* LaMnSiN [P4/nmm], -3.6% uniaxial strain along [001]: PBEsol+DMFT coefficient of the T-linear term in the electronic heat capacity 28.424 mJ/(mol K²)
* TiMg [P4/nmm], (101) slab, 10.9 Å thick layer: PBEsol+DMFT coefficient of the T-linear term in the electronic heat capacity 4.186 mJ/(mol K²)